formula	symmetry	theory	result
GaHf2O4	P21/c	r²SCAN	unit cell volume (Z = 10) 891.1 Å³
Mg2ZnCdO4	I-4, no. 82	MACE-MPA-0 (machine-learned potential)	conventional cell volume 212.8 Å³; number of atoms in the cell 16
BiGa2Ge4SbTe12	P1, no. 1	r2SCAN+rVV10	unit cell volume (20 atoms) 624.2 Å³
CuAl2Ge2As5	C2, no. 5	r2SCAN+rVV10	unit-cell volume (Z = 2) 441.8 Å³
TlS	I4/mcm, no. 140	GGA-PBE	cell volume 446.1 Å³; number of atoms in the cell 16
CuInAlTe4	P-1, no. 2	r2SCAN+rVV10	unit cell volume (Z = 8) 1732 Å³
DyMoO3	Pnma, no. 62	r2SCAN+U	unit cell volume 246.4 Å³; number of atoms in the cell 20; volume per atom 12.32 Å³
beta-MgMoO4	-	AM05	unit cell volume 653.3 Å³; number of atoms in the cell 48
ScMg3TiSb4	R3m, no. 160	r2SCAN+rVV10	unit-cell volume (hexagonal axes) 671.5 Å³; number of formula units Z 3
FeVOF5	P21, no. 4	GGA-PBE	cell volume V 228.0 Å³; number of atoms in the cell 16
ZrSiO4	F-43m, no. 216	PET-MAD-S 1.6 (machine-learned potential)	conventional cell volume 556.3 Å³; number of formula units Z 4
fcc Rh	-	LDA	unit cell volume 53.00 Å³; number of atoms in the cell 4; volume per atom 13.25 Å³